Simulation summary

Within r2SCAN+SOC, tetragonal AlGaIrCo in P4mm is found to have an orbital moments (spins along c, Co) of 0.022 μB.
Within r2SCAN+SOC, tetragonal Mn5VTi2B2 in P4/mbm is found to have an orbital moments (spins along c, Ti) of -0.008 μB, an orbital moments (spins along c, V) of -0.015 μB, an orbital moments (spins along a, Ti) of -0.007 μB and an orbital moments (spins along a, V) of -0.018 μB.
Within r2SCAN+SOC, orthorhombic Al3VTi2 in Cmmm is found to have an orbital moments (spins along c, V) of -0.018 μB, an orbital moments (spins along a, Ti) of -0.009 μB and an orbital moments (spins along a, V) of -0.019 μB.
Co2NiRh in I4/mmm was studied in r2SCAN+SOC, where its orbital moments (spins along c, Co) equals 0.081 μB, its orbital moments (spins along a, Co) equals 0.082 μB and its orbital moments (spins along a, Ni) equals 0.047 μB.
orthorhombic Cu2RhNi5 in Immm was studied in r2SCAN+SOC, where its orbital moments (spins along c, Rh) equals 0.050 μB.
half-Heusler RhMnSb was studied in r2SCAN+SOC, where its orbital moments (spins along a, Mn) equals 0.015 μB and its orbital moments (spins along a, Rh) equals 0.028 μB.
Within r2SCAN+SOC, Ti4Co3 in R-3 is found to have an orbital moments (spins along c, Co) of 0.041 μB and an orbital moments (spins along a, Co) of 0.041 μB.
YCrTeO6 in P-31c was studied in r2SCAN+SOC, where its orbital moments (spins along [−0.02 0 1], Cr) equals -0.026 μB and its orbital moments (spins along [1 0 0.01], Cr) equals -0.025 μB.
Within r2SCAN+SOC, orthorhombic GaIrV2 in Immm is found to have an orbital moments (spins along a, V) of -0.005 μB, an orbital moments (spins along a, Ir) of 0.022 μB and an orbital moments (spins along b, V) of -0.006 μB.
tetragonal Ni14NbHf in P4/mmm was studied in r2SCAN+SOC, where its orbital moments (spins along b, Hf) equals -0.003 μB and its orbital moments (spins along c, Hf) equals -0.003 μB.
Within r2SCAN+SOC, MnRhAs in P4/nmm is found to have an orbital moments (spins along c, Rh) of 0.011 μB, an orbital moments (spins along c, As) of 0.001 μB and an orbital moments (spins along a, As) of 0.003 μB.
Within r2SCAN+SOC, Hf2VMn3 in R-3m is found to have an orbital moments (spins along a, V) of -0.029 μB.